Compound; Symmetry; Theory; Result; experiment
high-temperature trithallium lead pentabromide; -; r2SCAN+rVV10 shifted to the HSE06 gap; "long-wavelength index of refraction 2.32; high-frequency relative permittivity 5.37; refractive index at a wavelength of 589 nm 2.45; long-wavelength Δn 0.018; Δn at 589 nm 0.024; Abbe no. 13"; -
MgFe2F6; Pnnm; r2SCAN+U shifted to the HSE06 gap; "long-wavelength index of refraction 1.47; high-frequency relative permittivity 2.15; refractive index at a wavelength of 589 nm 1.48; long-wavelength Δn 0.023; Δn at 589 nm 0.024; Abbe no. 72"; -
NiTcBr6; P-31m; r2SCAN+U+rVV10 shifted to the HSE06 gap; "long-wavelength index of refraction 2.27; high-frequency relative permittivity 5.14; refractive index at a wavelength of 589 nm 2.49; long-wavelength Δn 0.161; Δn at 589 nm 0.216; direct absorption onset at α = 1 μm⁻¹ 2.65 eV"; -
K2SeCl8; C2/m; r2SCAN+rVV10 shifted to the HSE06 gap; "long-wavelength index of refraction 2.02; high-frequency relative permittivity 4.10; refractive index at a wavelength of 589 nm 2.17; long-wavelength Δn 0.273; Δn at 589 nm 0.389; Abbe no. 7.4"; -
FeAsO4 (ferric arsenate); I-4; r2SCAN+U shifted to the HSE06 gap; "long-wavelength index of refraction 1.66; high-frequency relative permittivity 2.74; refractive index at a wavelength of 589 nm 1.69; long-wavelength Δn 0.020; Δn at 589 nm 0.021; Abbe no. 26"; -
C17H12F4O; P-1; r2SCAN+rVV10 shifted to the HSE06 gap; "long-wavelength index of refraction 1.84; high-frequency relative permittivity 3.38; refractive index at a wavelength of 589 nm 1.94; long-wavelength Δn 0.681; Δn at 589 nm 0.873; direct absorption onset at α = 1 μm⁻¹ 3.52 eV"; -
Ca6TeSe5; C2/m; r2SCAN+rVV10 shifted to the HSE06 gap; "long-wavelength index of refraction 2.28; high-frequency relative permittivity 5.22; refractive index at a wavelength of 589 nm 2.40; long-wavelength Δn 0.000; Δn at 589 nm 0.001; Abbe no. 14"; -
Bi4Se3S3; Pmc2_1; r2SCAN shifted to the HSE06 gap + SOC; "long-wavelength index of refraction 3.93; high-frequency relative permittivity 15.4; refractive index at a wavelength of 589 nm 5.07; long-wavelength Δn 0.432; Δn at 589 nm 0.632; direct absorption onset at α = 1 μm⁻¹ 1.27 eV"; -
NaGaH4 (sodium tetrahydrogallate); Cmcm; r2SCAN shifted to the HSE06 gap; "long-wavelength index of refraction 1.67; high-frequency relative permittivity 2.78; refractive index at a wavelength of 589 nm 1.70; long-wavelength Δn 0.038; Δn at 589 nm 0.042; Abbe no. 29"; -
NaTlCa2Br6; R3; r2SCAN+rVV10 shifted to the HSE06 gap; "long-wavelength index of refraction 1.82; high-frequency relative permittivity 3.32; refractive index at a wavelength of 589 nm 1.87; long-wavelength Δn 0.025; Δn at 589 nm 0.028; Abbe no. 27"; -
PbNaCs2F6; Fm-3m; r2SCAN shifted to the HSE06 gap; "long-wavelength index of refraction 1.71; high-frequency relative permittivity 2.93; refractive index at a wavelength of 589 nm 1.48; direct absorption onset at α = 1 μm⁻¹ 1.54 eV; theoretical excess of the optical onset over the energy gap 0.27 eV; direct absorption onset at α = 10 μm⁻¹ 1.54 eV"; -
TiSrSi2O7; Cmcm; r2SCAN shifted to the HSE06 gap; "long-wavelength index of refraction 1.73; high-frequency relative permittivity 3.01; refractive index at a wavelength of 589 nm 1.75; long-wavelength Δn 0.107; Δn at 589 nm 0.114; Abbe no. 53"; -
C16H8F4N2; C2/c; r2SCAN+rVV10 shifted to the HSE06 gap; "long-wavelength index of refraction 1.84; high-frequency relative permittivity 3.39; refractive index at a wavelength of 589 nm 1.90; long-wavelength Δn 0.478; Δn at 589 nm 0.554; Abbe no. 18"; -
Rb2Cs2TeSe; P4mm; r2SCAN+rVV10 shifted to the HSE06 gap; "long-wavelength index of refraction 1.88; high-frequency relative permittivity 3.53; refractive index at a wavelength of 589 nm 1.99; long-wavelength Δn 0.009; Δn at 589 nm 0.013; direct absorption onset at α = 1 μm⁻¹ 3.07 eV"; -
Mo3SeCl7; Cm; r2SCAN+U+rVV10 shifted to the HSE06 gap; "long-wavelength index of refraction 2.41; high-frequency relative permittivity 5.81; refractive index at a wavelength of 589 nm 2.78; long-wavelength Δn 0.307; Δn at 589 nm 0.742; direct absorption onset at α = 1 μm⁻¹ 2.20 eV"; -
SrTaO2N; C2221; r2SCAN shifted to the HSE06 gap; "long-wavelength index of refraction 2.44; high-frequency relative permittivity 5.95; refractive index at a wavelength of 589 nm 2.67; long-wavelength Δn 0.331; Δn at 589 nm 0.597; direct absorption onset at α = 1 μm⁻¹ 2.27 eV"; -
Ac2Te2S; Cmc21; r2SCAN+rVV10 shifted to the HSE06 gap; "long-wavelength index of refraction 2.60; high-frequency relative permittivity 6.78; refractive index at a wavelength of 589 nm 2.86; long-wavelength Δn 0.046; Δn at 589 nm 0.084; direct absorption onset at α = 1 μm⁻¹ 2.49 eV"; -
WLa2O6; Pbca; r2SCAN shifted to the HSE06 gap; "long-wavelength index of refraction 2.11; high-frequency relative permittivity 4.45; refractive index at a wavelength of 589 nm 2.16; long-wavelength Δn 0.009; Δn at 589 nm 0.013; Abbe no. 29"; -
KAuN12; C2/c; r2SCAN shifted to the HSE06 gap; "long-wavelength index of refraction 2.08; high-frequency relative permittivity 4.31; refractive index at a wavelength of 589 nm 2.26; long-wavelength Δn 0.781; Δn at 589 nm 1.021; direct absorption onset at α = 1 μm⁻¹ 2.70 eV"; -
BaMnO4 (barium manganate); P2_12_12_1; r2SCAN+U shifted to the HSE06 gap; "long-wavelength index of refraction 2.19; high-frequency relative permittivity 4.79; refractive index at a wavelength of 589 nm 1.73; long-wavelength Δn 0.047; Δn at 589 nm 0.613; direct absorption onset at α = 1 μm⁻¹ 1.89 eV"; -
BaB4Se7; Pmn2_1; r2SCAN shifted to the HSE06 gap; "long-wavelength index of refraction 2.60; high-frequency relative permittivity 6.75; refractive index at a wavelength of 589 nm 2.75; long-wavelength Δn 0.044; Δn at 589 nm 0.064; Abbe no. 14"; -
NbGaSr4O8; P2_1/c; r2SCAN shifted to the HSE06 gap; "long-wavelength index of refraction 1.90; high-frequency relative permittivity 3.63; refractive index at a wavelength of 589 nm 1.94; long-wavelength Δn 0.026; Δn at 589 nm 0.028; Abbe no. 34"; -
In2KI3; I4/mmm; r2SCAN+rVV10 shifted to the HSE06 gap; "long-wavelength index of refraction 2.37; high-frequency relative permittivity 5.62; refractive index at a wavelength of 589 nm 2.83; long-wavelength Δn 0.104; Δn at 589 nm 0.416; direct absorption onset at α = 1 μm⁻¹ 2.10 eV"; -
CaSbF6; R-3; r2SCAN shifted to the HSE06 gap; "long-wavelength index of refraction 1.59; high-frequency relative permittivity 2.52; refractive index at a wavelength of 589 nm 1.26; long-wavelength Δn 0.027; Δn at 589 nm 0.073; direct absorption onset at α = 1 μm⁻¹ 1.70 eV"; -
C11H9AgClN3S; P-1; r2SCAN+rVV10 shifted to the HSE06 gap; "long-wavelength index of refraction 1.90; high-frequency relative permittivity 3.61; refractive index at a wavelength of 589 nm 1.96; long-wavelength Δn 0.484; Δn at 589 nm 0.558; Abbe no. 18"; -
AcBi2O4Br; P4/mmm; r2SCAN shifted to the HSE06 gap; "long-wavelength index of refraction 2.27; high-frequency relative permittivity 5.13; refractive index at a wavelength of 589 nm 2.37; long-wavelength Δn 0.169; Δn at 589 nm 0.201; direct absorption onset at α = 1 μm⁻¹ 3.14 eV"; -
FeTiO3 (ferrous titanate); Cmcm; r2SCAN+U shifted to the HSE06 gap; "long-wavelength index of refraction 1.93; high-frequency relative permittivity 3.74; refractive index at a wavelength of 589 nm 2.00; long-wavelength Δn 0.130; Δn at 589 nm 0.124; direct absorption onset at α = 1 μm⁻¹ 2.99 eV"; FeTiO3 (ilmenite, R-3): refractive index = 2.7 (at 589 nm, in the basal plane)
BaGaWO5; C2/c; r2SCAN+U shifted to the HSE06 gap; "long-wavelength index of refraction 2.23; high-frequency relative permittivity 4.98; refractive index at a wavelength of 589 nm 1.86; long-wavelength Δn 0.357; Δn at 589 nm 0.953; direct absorption onset at α = 1 μm⁻¹ 1.48 eV"; -
Cd2KRbP2; P-3m1; r2SCAN+rVV10 shifted to the HSE06 gap; "long-wavelength index of refraction 2.79; high-frequency relative permittivity 7.80; refractive index at a wavelength of 589 nm 2.90; long-wavelength Δn 0.818; Δn at 589 nm 0.699; direct absorption onset at α = 1 μm⁻¹ 1.08 eV"; -
CaGa2Se4 (calcium selenogallate); Fddd; r2SCAN shifted to the HSE06 gap; "long-wavelength index of refraction 2.48; high-frequency relative permittivity 6.13; refractive index at a wavelength of 589 nm 2.63; long-wavelength Δn 0.198; Δn at 589 nm 0.243; Abbe no. 13"; -
ZnAc2BaO5; I4/mcm; r2SCAN shifted to the HSE06 gap; "long-wavelength index of refraction 2.01; high-frequency relative permittivity 4.03; refractive index at a wavelength of 589 nm 2.04; long-wavelength Δn 0.011; Δn at 589 nm 0.012; Abbe no. 39"; -
Mn2O5P; Pnma; r2SCAN+U shifted to the HSE06 gap; "long-wavelength index of refraction 1.92; high-frequency relative permittivity 3.69; refractive index at a wavelength of 589 nm 2.07; long-wavelength Δn 0.202; Δn at 589 nm 0.297; direct absorption onset at α = 1 μm⁻¹ 2.55 eV"; -